Computed values

Calculations on YPt2Si2 (I4/mmm) with HISS yield a cell volume V (10 atoms) of 168.9 Å³.
With r²SCAN+rVV10, we obtain for BiInO3 (bismuth indate) (R3c, No. 161) a cell volume V (hexagonal axes, Z = 6) of 427.2 Å³.
Calculations on Sn2Pb2SSe3 (P4mm, No. 99) with optB88-vdW yield a cell volume V of 231.2 Å³ and a number of formula units Z of 1.
With GFN1-xTB (tight binding), we obtain for ordered Ga0.5Al0.5P (Pmc21, No. 26) a cell volume V (8 atoms) of 175.4 Å³.
Calculations on NbCrCa2O6 (P21/c, No. 14) with r²SCAN+U yield a cell volume V of 229.6 Å³ and a number of formula units Z of 2.
Calculations on tetragonal silicon disulfide (I-42d, No. 122) with PBE+D3 yield a cell volume V of 264.6 Å³ and a number of atoms in the cell of 12.
Calculations on SbAsTa2O8 (P1, No. 1) with LDA yield a cell volume V of 148.4 Å³ and a number of atoms in the cell of 12.
With r2SCAN, we obtain for Ba2CuO5P (Pbcm, No. 57) a cell volume V of 607.3 Å³, a number of formula units Z of 4 and a volume per atom of 16.87 Å³.
With HSEsol, we obtain for SrP (P-62m, No. 189) a cell volume V of 330.8 Å³ and a number of atoms in the cell of 12.
Calculations on CuK3C4 (R-3m, No. 166) with r2SCAN yield a cell volume V (hexagonal axes) of 571.2 Å³ and a number of formula units Z of 3.
Calculations on ThTl4S4 (C2/m, No. 12) with r²SCAN+rVV10 yield a cell volume V of 513.7 Å³, a number of atoms in the cell of 18 and a volume per atom of 28.54 Å³.
With r2SCAN, we obtain for InGa3As2Sb2 (P3m1) a cell volume V of 218.4 Å³ and a number of formula units Z of 1.